{"formula": "NaSbF6", "sg": "R-3", "xc": "r2SCAN+rVV10", "unit cell volume (hexagonal axes) [Å³]": 337.0, "number of atoms in the cell": 24, "volume per atom [Å³]": 14.04}
{"formula": "monoclinic I3MgNa", "sg": "C2/m", "xc": "r²SCAN", "unit cell volume [Å³]": 791.8, "number of formula units Z": 4}
{"formula": "rhombohedral As2CaTi", "sg": "R-3m", "xc": "r²SCAN", "unit cell volume (hexagonal axes, 12 atoms) [Å³]": 254.0}
{"formula": "rhombohedral Hf3Sb2", "sg": "R-3m", "xc": "MACE-MPA-0 (machine-learned potential)", "unit cell volume (hexagonal axes, Z = 6) [Å³]": 725.2, "volume per atom [Å³]": 24.17}
{"formula": "Li6PdSi2", "sg": "P3m1", "xc": "r²SCAN", "unit cell volume [Å³]": 124.6, "number of formula units Z": 1}
{"formula": "ellisite (Tl3AsS3)", "sg": "R3m", "xc": "PET-OMat-S (machine-learned potential)", "unit cell volume (hexagonal axes, 21 atoms) [Å³]": 615.1}
{"formula": "1T-PdS2", "xc": "vdW-DF-cx", "unit cell volume (3 atoms) [Å³]": 49.82}
{"formula": "Sc5ZrAu4", "sg": "P4/mmm", "xc": "SevenNet-l3i5 (machine-learned potential)", "unit cell volume [Å³]": 207.6, "number of formula units Z": 1}
{"formula": "orthorhombic Bi3NbO7", "sg": "C2221", "xc": "HSE", "unit cell volume (Z = 4) [Å³]": 651.2, "volume per atom [Å³]": 14.80}
{"formula": "tetragonal GeLi2PbS4", "sg": "I-42m", "xc": "optB86b-vdW", "unit cell volume [Å³]": 332.0, "number of atoms in the cell": 16, "volume per atom [Å³]": 20.75}
{"formula": "hexagonal AlN3Y4", "sg": "P63/mmc", "xc": "r²SCAN", "unit cell volume [Å³]": 279.5, "number of atoms in the cell": 16}
{"formula": "tetragonal Mo5Ru3", "sg": "P4/mmm", "xc": "MACE-MPA-0 (machine-learned potential)", "unit cell volume [Å³]": 120.4, "number of formula units Z": 1, "volume per atom [Å³]": 15.05}
{"formula": "monoclinic GeSe3Sn", "sg": "P21/c", "xc": "rev-vdW-DF2", "unit cell volume [Å³]": 548.7, "number of atoms in the cell": 20}
{"formula": "tetragonal AsBaHMg", "sg": "P4/nmm", "xc": "PET-MAD-S 1.6 (machine-learned potential)", "unit cell volume [Å³]": 185.2, "number of formula units Z": 2}
{"formula": "rhombohedral AlGa4PSb4", "sg": "R3m", "xc": "PET-OMAD-S (machine-learned potential)", "unit cell volume (hexagonal axes) [Å³]": 806.0, "number of formula units Z": 3}
{"formula": "Cu4Sb", "sg": "I4/m", "xc": "r²SCAN", "unit cell volume [Å³]": 137.7, "number of formula units Z": 2}
{"formula": "cubic AlCrNiRu", "sg": "F-43m", "xc": "r²SCAN", "unit cell volume (Z = 4) [Å³]": 201.6, "volume per atom [Å³]": 12.60}
{"formula": "orthorhombic IrO4Sr", "sg": "Pbcm", "xc": "r²SCAN", "unit cell volume (Z = 4) [Å³]": 301.2, "volume per atom [Å³]": 12.55}
{"formula": "hexagonal CoGe2Mn2Ni", "sg": "P-6m2", "xc": "PET-OMat-S (machine-learned potential)", "unit cell volume (6 atoms) [Å³]": 74.52}
{"formula": "monoclinic GeSn7", "sg": "Cm", "xc": "GGA-PBEsol", "unit cell volume [Å³]": 532.1, "number of formula units Z": 2}
{"formula": "monoclinic As3CuO8", "sg": "C2/m", "xc": "r²SCAN", "remark": "doubtful: two programs disagree under PBEsol", "unit cell volume (Z = 2) [Å³]": 316.1, "volume per atom [Å³]": 13.17}
{"formula": "hexagonal AgBaSn", "sg": "P-6m2", "xc": "r²SCAN", "unit cell volume (6 atoms) [Å³]": 185.7}
{"formula": "GeSe2", "sg": "Ibam", "xc": "PET-OMat-S+D3(BJ) (machine-learned potential)", "remark": "doubtful: it relaxed to a cell whose proportions differ from the given one's by over 8%", "unit cell volume (12 atoms) [Å³]": 346.7}
{"formula": "AuBGeS4", "sg": "I-4", "xc": "HSE", "unit cell volume [Å³]": 273.8, "number of formula units Z": 2, "volume per atom [Å³]": 19.56}
{"formula": "cubic ordered Cd0.75Zn0.25S", "sg": "P-43m", "xc": "r²SCAN", "unit cell volume (8 atoms) [Å³]": 190.3}
{"formula": "rock-salt PbSe", "xc": "GGA-PBE", "unit cell volume [Å³]": 239.8, "number of atoms in the cell": 8}
{"formula": "rhombohedral F4NaSc", "sg": "R-3m", "xc": "GGA-PBE", "unit cell volume (hexagonal axes, Z = 3) [Å³]": 228.0}
{"formula": "orthorhombic BrHfISe", "sg": "Pnma", "xc": "r2SCAN+rVV10", "unit cell volume (16 atoms) [Å³]": 508.2}
{"formula": "monoclinic ordered Sn0.75Si0.75Ge0.5C", "sg": "Cm", "xc": "r²SCAN", "unit cell volume (24 atoms) [Å³]": 396.1}
{"formula": "KTiH3", "sg": "Pm-3m", "xc": "GGA-PBE", "remark": "not the ground state", "unit cell volume [Å³]": 63.41, "number of formula units Z": 1, "volume per atom [Å³]": 12.68}
{"formula": "orthorhombic S3SnZr", "sg": "Pnma", "xc": "optB88-vdW", "unit cell volume (20 atoms) [Å³]": 485.0}
{"formula": "CaSb2O6", "sg": "P63/mcm", "xc": "r²SCAN", "unit cell volume (18 atoms) [Å³]": 245.2}